α-O<sub>6</sub>P<sub>2</sub>Zn; r2SCAN with HSE06 band edges (remark: only lower bounds); p-type limit of E<sub>F</sub> − E<sub>V</sub>: 1.25 eV; n-type doping limit (E<sub>CBM</sub> − E<sub>F</sub>): 1.70 eV
rock-salt MgS; r2SCAN with HSE06 band edges; p-type limit of E<sub>F</sub> − E<sub>V</sub>: -0.02 eV; n-type doping limit (E<sub>CBM</sub> − E<sub>F</sub>): 0.07 eV
La<sub>2</sub>O<sub>2</sub>Se [P-3m1]; r2SCAN with HSE06 band edges; p-type limit of E<sub>F</sub> − E<sub>V</sub>: 0.00 eV; n-type doping limit (E<sub>CBM</sub> − E<sub>F</sub>): -0.36 eV
AsB<sub>2</sub>P [P-4m2]; r2SCAN with HSE06 band edges; p-type limit of E<sub>F</sub> − E<sub>V</sub>: -1.02 eV; n-type doping limit (E<sub>CBM</sub> − E<sub>F</sub>): -0.34 eV
Br<sub>6</sub>Na<sub>3</sub>Sm [R-3]; r2SCAN+rVV10 with HSE06 band edges; p-type limit of E<sub>F</sub> − E<sub>V</sub>: 1.18 eV; n-type doping limit (E<sub>CBM</sub> − E<sub>F</sub>): 0.88 eV
Li7TaO6 [R3]; r2SCAN with HSE06 band edges; p-type limit of E<sub>F</sub> − E<sub>V</sub>: 2.24 eV; n-type doping limit (E<sub>CBM</sub> − E<sub>F</sub>): 1.37 eV